With r²SCAN, we obtain for RhPt₂Ge₄ in C2/m a ρ × λ (worst axis) of 49.0 ×10⁻¹⁶ Ω m².
Calculations on Rb4KH5 in R-3m with BEEF-vdW (remark: doubtful) yield a conduction-band effective mass of 0.52 m₀.